Computed values

| Formula | Symmetry | Method | Volume of the conventional unit cell (Z = 2) [Å³] | Volume per atom [Å³] |
|---|---|---|---|---|
| Rh<sub>2</sub>Fe<sub>4</sub>Y | P4<sub>2</sub>/mnm | r2SCAN meta-GGA | 218.0 | 15.57 |